Computed values

KAu (space group R-3m) by rev-vdW-DF2 → conventional cell volume (hexagonal axes) 344.0 Å³, number of formula units Z 6
InGa5N6 (space group Cm) by PET-MAD-S 1.6 (machine-learned potential) → conventional cell volume (Z = 2) 288.7 Å³
Cs2HgBr2F2 (space group I4/mmm) by r²SCAN+rVV10 → conventional cell volume 399.1 Å³, number of atoms in the cell 14
MnNp2Cl8 (space group C2/m) by r²SCAN+U+rVV10 → conventional cell volume 562.1 Å³, number of atoms in the cell 22
V5W2Re (space group P4/mmm) by r²SCAN → conventional cell volume 111.6 Å³, number of formula units Z 1
Sb2O3 (space group P42/nmc) by PBE → conventional cell volume 359.0 Å³, number of formula units Z 4
Hg2Cd (space group I4/mmm) by r²SCAN → conventional cell volume (Z = 2) 142.9 Å³, volume per atom 23.82 Å³
PrN (space group Fm-3m) by r²SCAN → conventional cell volume 133.3 Å³, number of formula units Z 4, volume per atom 16.66 Å³
cubic perovskite SrNbO3 by PBEsol → conventional cell volume (Z = 1) 64.88 Å³, volume per atom 12.98 Å³
LiMgBN2 (space group I-4m2) by PET-OMAD-S (machine-learned potential) → conventional cell volume (Z = 2) 126.6 Å³
KNbF6 (space group P42/mcm) by PBE → conventional cell volume 289.6 Å³, number of atoms in the cell 16
Ta4CO (space group P-3m1) by r²SCAN → conventional cell volume (Z = 1) 82.08 Å³